formula, symmetry, functional, remark, result
orthorhombic Pt2TiAl, Pmmm, r2SCAN, -, magnetic moment per formula unit 0.00 μB
orthorhombic CoMoTeO6, P2_12_12, r2SCAN+U+rVV10, -, magnetic moment 0.00 μB/formula unit
rhombohedral Ca3Sc8In3S16, R-3m, r2SCAN, -, total spin moment per formula unit 0.00 μB
CrP4, C2/c, HSE06, in its own antiferromagnetic order, total magnetic moment 0.00 μB per formula unit
GdAg24AlRh6F48, P-1, r2SCANh, the magnetic order is undecided, magnetic moment per formula unit 7.00 μB
orthorhombic FrCsMnF5, Pmmm, PBEsol, -, total spin moment 0.00 μB per formula unit
tetragonal Sr8Ti5Re3O24, P4/m, r2SCAN+U, -, total spin moment 0.00 μB/formula unit
KCoSe2, C2/c, PBE, not the ground state, magnetic moment per formula unit 0.48 μB
cubic NaLi2P, Fm-3m, r2SCAN+rVV10, -, total magnetic moment 0.00 μB/formula unit
tetragonal MnFe3, P4/mmm, LDA (VWN), other calculations of this phase find no net moment, magnetic moment 7.04 μB/formula unit
tetragonal MgAl2SiN4, I-4, r2SCAN, -, magnetic moment 0.00 μB/formula unit
KBF4, P4/n, r2SCAN, -, net magnetic moment 0.00 μB/formula unit
cubic Cu3O4, Pm-3n, r2SCAN, -, total magnetic moment per formula unit 0.00 μB
monoclinic Ta3MoSe8, Pm, optB86b-vdW, -, magnetic moment 0.00 μB/formula unit
trigonal NaSr2C6S2, P3m1, r2SCAN, -, net moment 0.00 μB per formula unit
tetragonal TiSiTe, P4/nmm, optB86b-vdW, -, total magnetic moment 0.00 μB per formula unit